orthorhombic molybdenum monoarsenide (MoAs) (Cmcm, #63) by PBEsol+DMFT => electronic heat capacity coefficient 3.356 mJ/(mol K²)
Ru2Sn3 (P-4c2) by r²SCAN => E$_{hull}$ 0.0 meV/atom, cohesive energy 4.63 eV per atom, DOS(E$_{F}$) 0.04 per eV per atom, band-structure Sommerfeld coefficient γ$_{band}$ 0.45 mJ/(mol K²), density 9.69 g/cc, ΔE$_{f}$ with SOC -0.147 eV per atom
BeAs2 (P21/c) by r²SCAN => isochoric heat capacity C$_{V}$ at T = 50 K 12.9 J/(mol K), isochoric heat capacity C$_{V}$ at T = 100 K 31.2 J/(mol K), isochoric heat capacity C$_{V}$ at T = 200 K 51.9 J/(mol K), isochoric heat capacity C$_{V}$ at T = 298 K 61.8 J/(mol K), isochoric heat capacity C$_{V}$ at T = 600 K 71.1 J/(mol K), isochoric heat capacity C$_{V}$ at T = 1000 K 73.5 J/(mol K)
tetragonal Ca$_{8}$Bi$_{5}$S (I$\bar{4}$, #82) by r2SCAN+rVV10 => E$_{hull}$ 45 meV/atom, cohesive energy 3.60 eV per atom, DOS(E$_{F}$) 0.45 per eV per atom, band-structure Sommerfeld coefficient γ$_{band}$ 14.7 mJ/(mol K²), density 5.48 g/cc, ΔE$_{f}$ with SOC -1.202 eV per atom
tetragonal Au$_{2}$RhIn (I$\bar{4}$m2, #119) by r²SCAN => E$_{hull}$ 75 meV/atom, cohesive energy 3.85 eV per atom, DOS(E$_{F}$) 0.30 per eV per atom, band-structure Sommerfeld coefficient γ$_{band}$ 2.84 mJ/(mol K²), density 14.89 g/cc, ΔE$_{f}$ with SOC -0.192 eV per atom
monoclinic Ni$_{3}$ZrO$_{5}$ (Pc, #7) by PET-OMat, harmonic, at constant volume, on a structure that the potential relaxed and DFT didn't => lattice specific heat C$_{v}$ at 298 K (harmonic phonons, ML potential) 181.8 J/(mol K)
trigonal Mg$_{6}$Pd$_{2}$Pt (P$\bar{3}$m1, #164) by r²SCAN => E$_{hull}$ 74 meV/atom, cohesive energy 3.22 eV per atom, DOS(E$_{F}$) 0.34 per eV per atom, band-structure Sommerfeld coefficient γ$_{band}$ 7.11 mJ/(mol K²), density 5.84 g/cc, ΔE$_{f}$ with SOC -0.525 eV per atom
YMg2Ge (P4/mmm) by r²SCAN => E$_{hull}$ 155 meV/atom, cohesive energy 3.27 eV per atom, DOS(E$_{F}$) 0.31 per eV per atom, band-structure Sommerfeld coefficient γ$_{band}$ 2.96 mJ/(mol K²), density 4.02 g/cc
Ba2AuZnGe2 (P-6m2) by r²SCAN => E$_{hull}$ 13 meV/atom, cohesive energy 3.45 eV per atom, DOS(E$_{F}$) 0.53 per eV per atom, band-structure Sommerfeld coefficient γ$_{band}$ 7.56 mJ/(mol K²), density 6.73 g/cc, ΔE$_{f}$ with SOC -0.671 eV per atom
rhombohedral IrCo(10$\bar{1}$1) surface (R$\bar{3}$m, #166), d$_{slab}$ = 9.1 Å by PBEsol+DMFT (remark: doubtful: the cells may differ in a second way, such as a distortion that only some of them made, so their differences needn't come from the stated change) => electronic heat capacity coefficient 26.10 mJ/(mol K²)
monoclinic Sc$_{2}$Mn$_{2}$CoAl (C2/m, #12) by PBEsol+DMFT => electronic heat capacity coefficient 47.532 mJ/(mol K²)
orthorhombic HfNiRhPt (Pmmm, #47) by r²SCAN => E$_{hull}$ 0.0 meV/atom, cohesive energy 6.41 eV per atom, DOS(E$_{F}$) 0.42 per eV per atom, band-structure Sommerfeld coefficient γ$_{band}$ 4.00 mJ/(mol K²), density 15.16 g/cc, ΔE$_{f}$ with SOC -0.869 eV per atom
Mg2Pt3Si2 (R3m) by r²SCAN => E$_{hull}$ 165 meV/atom, cohesive energy 4.93 eV per atom, DOS(E$_{F}$) 0.51 per eV per atom, band-structure Sommerfeld coefficient γ$_{band}$ 8.40 mJ/(mol K²), density 10.44 g/cc, ΔE$_{f}$ with SOC -0.649 eV per atom
B2 CoAl (Pm-3m) by PET-OMAD-S (machine-learned potential) => direction-averaged CLTE at 300 K 9.573 10⁻⁶/K, average Grüneisen parameter at 300 K 1.633, molar heat capacity at constant pressure and 300 K 43.46 J/(mol K), S_298.15 41.64 J/(mol K); vs experiment: standard entropy 54.4 J/(mol K) (cubic, 298 K)
hexagonal Sc$_{4}$SnGeN$_{2}$ (P$\bar{6}$m2, #187) by r²SCAN => E$_{hull}$ 69 meV/atom, cohesive energy 5.52 eV per atom, DOS(E$_{F}$) 0.29 per eV per atom, band-structure Sommerfeld coefficient γ$_{band}$ 5.52 mJ/(mol K²), density 5.13 g/cc, ΔE$_{f}$ with SOC -1.419 eV per atom
Au2TeSe (Cm) by r2SCAN+rVV10 => E$_{hull}$ 9 meV/atom, cohesive energy 3.28 eV per atom, DOS(E$_{F}$) 0.16 per eV per atom, band-structure Sommerfeld coefficient γ$_{band}$ 1.48 mJ/(mol K²), density 10.08 g/cc, ΔE$_{f}$ with SOC -0.063 eV per atom
tetragonal Ca$_{2}$Rh$_{4}$Sn$_{3}$Sb (P$\bar{4}$m2, #115) by r²SCAN => E$_{hull}$ 33 meV/atom, cohesive energy 4.49 eV per atom, DOS(E$_{F}$) 0.46 per eV per atom, band-structure Sommerfeld coefficient γ$_{band}$ 10.9 mJ/(mol K²), density 7.54 g/cc, ΔE$_{f}$ with SOC -0.664 eV per atom
orthorhombic Cu$_{2}$MnS$_{3}$ (Fdd2, #43) by r²SCAN => E$_{hull}$ 16 meV/atom, cohesive energy 3.87 eV per atom, DOS(E$_{F}$) 0.46 per eV per atom, band-structure Sommerfeld coefficient γ$_{band}$ 6.54 mJ/(mol K²), density 4.23 g/cc
tetragonal Mn$_{3}$Pd$_{4}$Sn (I4/mmm, #139) by r²SCAN => E$_{hull}$ 33 meV/atom, cohesive energy 4.17 eV per atom, DOS(E$_{F}$) 0.31 per eV per atom, band-structure Sommerfeld coefficient γ$_{band}$ 5.92 mJ/(mol K²), density 9.46 g/cc, ΔE$_{f}$ with SOC -0.499 eV per atom
orthorhombic Ce$_{2}$NpN$_{4}$ (Pbam, #55) by r²SCAN => E$_{hull}$ 0.0 meV/atom, cohesive energy 6.12 eV per atom, DOS(E$_{F}$) 0.47 per eV per atom, band-structure Sommerfeld coefficient γ$_{band}$ 7.84 mJ/(mol K²), density 8.89 g/cc, ΔE$_{f}$ with SOC -1.658 eV per atom
trigonal AcPtSnO$_{6}$ (P$\bar{3}$1c, #163) by r²SCAN => E$_{hull}$ 86 meV/atom, cohesive energy 5.15 eV per atom, DOS(E$_{F}$) 0.60 per eV per atom, band-structure Sommerfeld coefficient γ$_{band}$ 12.78 mJ/(mol K²), density 7.95 g/cc, ΔE$_{f}$ with SOC -1.887 eV per atom
monoclinic CsMnTc$_{2}$O$_{8}$ (C2/m, #12) by r²SCAN => E$_{hull}$ 101 meV/atom, cohesive energy 5.01 eV per atom, DOS(E$_{F}$) 0.38 per eV per atom, band-structure Sommerfeld coefficient γ$_{band}$ 10.8 mJ/(mol K²), density 3.76 g/cc
CsKYb2P2 (P4mm) by r2SCAN+rVV10 => isochoric heat capacity C$_{V}$ at T = 50 K 75.6 J/(mol K), isochoric heat capacity C$_{V}$ at T = 100 K 115.2 J/(mol K), isochoric heat capacity C$_{V}$ at T = 200 K 138.6 J/(mol K), isochoric heat capacity C$_{V}$ at T = 298 K 144.6 J/(mol K), isochoric heat capacity C$_{V}$ at T = 600 K 148.2 J/(mol K), isochoric heat capacity C$_{V}$ at T = 1000 K 149.4 J/(mol K)
cubic V$_{6}$GeSn (Pm$\bar{3}$, #200) by PBEsol+DMFT => electronic heat capacity coefficient 46.840 mJ/(mol K²)